Calculated properties

Compound	Space group	Method	Result
Sc5Bi4Te	#139	DFT (r2SCAN)	unit cell volume 537.3 Å³; number of formula units Z 2
Si(CN2)2	Pn-3m	r2SCAN+rVV10	volume of the unit cell (Z = 2) 291.9 Å³
BaMgS2	#59	hybrid DFT (HSE06)	volume of the unit cell 203.0 Å³; number of atoms in the cell 8; volume per atom 25.37 Å³
Ba2MgZn4Sn3	#115	DFT (r2SCAN)	volume of the conventional unit cell (Z = 1) 252.5 Å³
LaAlS2	Pmn21	hybrid DFT (HSE06)	unit cell volume (8 atoms) 172.6 Å³; volume per atom 21.57 Å³
V4Au	Fmmm	DFT (PBEsol)	unit cell volume (Z = 4) 276.3 Å³
TlInAsCl	#69	DFT (LDA)	conventional cell volume 823.0 Å³; number of atoms in the cell 32
KCd2Mg2As3	#166	MACE-MPA-0 (machine-learned potential)	cell volume (hexagonal axes) 639.5 Å³; number of formula units Z 3
NaC	#71	WC	unit-cell volume (8 atoms) 141.3 Å³
CaCu3Si	I4mm	hybrid DFT (HSE06)	conventional cell volume (Z = 2) 167.9 Å³; volume per atom 16.79 Å³
CuI2	#12	DFT (LDA)	volume of the conventional unit cell (6 atoms) 172.8 Å³
LaLuAl2O6	P4/mmm	PET-OMAD-S+D3(BJ) (machine-learned potential)	unit cell volume 101.8 Å³; number of atoms in the cell 10; volume per atom 10.18 Å³